Simulation summary

Crystal & Space group & Functional & Cell volume (hexagonal axes) [Å³] & Number of atoms in the cell \\
\hline
BeMg3TeS3 & R3m, rhombohedral & DFT (PBEsol) & 538.6 & 24 \\